Formula & Space group & Functional & Remark & Result \\
\hline
wurtzite-stannite Cu2HgSiS4 & - & r²SCAN & - & conventional cell volume (16 atoms) 307.5 Å³; volume per atom 19.22 Å³ \\
tetragonal RbAgCuBr4 & I-4m2 & MACE-MPA-0 (machine-learned potential) & - & conventional cell volume (14 atoms) 501.8 Å³ \\
hcp Mn & P63/mmc & PBE & - & conventional cell volume 21.40 Å³; number of atoms in the cell 2 \\
triclinic C20H24N2 & P-1 & r²SCAN+rVV10 & - & conventional cell volume 401.6 Å³; number of atoms in the cell 46; volume per atom 8.730 Å³ \\
monoclinic La5TlSe2S2 & Cm & PBEsol & - & conventional cell volume 548.4 Å³; number of formula units Z 2; volume per atom 27.42 Å³ \\
orthorhombic Cs2P3 & Fmmm & PBEsol+D3(BJ) & - & conventional cell volume (40 atoms) 1293 Å³; volume per atom 32.34 Å³ \\
cubic Sr2TcH6 & Fm-3m & r²SCAN & - & conventional cell volume (36 atoms) 454.7 Å³ \\
Lu2S3 & Pnma & rev-vdW-DF2 & - & conventional cell volume (20 atoms) 401.0 Å³ \\
triclinic Co9O10 & P-1 & r²SCAN+U & - & conventional cell volume 183.7 Å³; number of atoms in the cell 19 \\
NaLiTeF6 & P312 & r²SCAN & - & conventional cell volume (9 atoms) 117.6 Å³ \\
macedonite (lead titanium oxide) & - & LDA & doubtful: it relaxed to a cell whose proportions differ from the given one's by over 8% & conventional cell volume (5 atoms) 59.74 Å³; volume per atom 11.95 Å³ \\
rhombohedral TlCdSF & R-3m & r²SCAN+rVV10 & - & conventional cell volume (hexagonal axes, 24 atoms) 572.9 Å³ \\